Calculated properties

* orthorhombic Ba2CaBi2 (space group Cmc21), Bi_i defect: HSE (remark: further charges may be stable) (+3/+2) CTL above the VBM 0.02 eV, (+3/+2) CTL below the CBM 1.34 eV, (+2/+1) CTL above the VBM 0.04 eV, (+2/+1) CTL below the CBM 1.32 eV, (+1/-1) CTL above the VBM 0.71 eV, (+1/-1) CTL below the CBM 0.66 eV
* tetragonal Ti5MoRh4 (space group P4/mmm): r²SCAN shortest Ti–Rh distance 2.64 Å, shortest Ti–Mo distance 2.67 Å
* TiN(001) on PtSi(011) (MnP structure): r2SCAN+rVV10 W_sep 1.73 J/m², interfacial work of adhesion (bounded above by 2γ of the metal) 1.73 J/m², wetting angle 92 °, vertical distance across the interface 1.95 Å
* H-type La2Si2O7 (space group P-1), -0.8% uniaxial deformation along [010]: r²SCAN longest O–X distance (X = first-shell neighbor) 1.668 Å, average lateral strain 0.117 %
* Co2Pt4AuNi (space group P4mm): PET-OMat-S (machine-learned potential) Hill-averaged shear modulus GH 66.69 GPa, isotropic Young's modulus in the Voigt–Reuss–Hill (VRH) scheme 178.8 GPa, elastic stiffness constant C11 333.2 GPa, elastic stiffness constant C12 101.5 GPa, elastic stiffness constant C13 147.0 GPa, elastic stiffness constant C33 235.1 GPa
* film of RbSmS2(10-14) (R-3m) on Cu2O(110) (Pn-3m): r2SCAN+rVV10 W_sep 1.21 J/m², closest atomic contact across the interface 2.10 Å, dipole-induced potential shift at the interface -1.64 eV
* cubic CuCo5S8 (space group F-43m): r²SCAN mean Bader basin volume V_Bader of Cu 13.2 Å3, mean Bader basin volume V_Bader of Co 9.7 Å3, mean Bader basin volume V_Bader of S 18.5 Å3
* trigonal SrZn2N2 (space group P-3m1), calculated at 300 K: r²SCAN cubic-to-harmonic force ratio in percent at classical thermal displacements 19, 4ph percentage of the scattering rate of heat-carrying modes 7, percent of lattice heat conduction due to interband phonon tunneling 3